Task: estimate the r2SCAN result for LiHfPtIn (F-43m).
Answer: volume 16.9 Å³/atom

Task: estimate the HSE06 result for beta-K2CO3.
Answer: net magnetic moment 0.00 μB/atom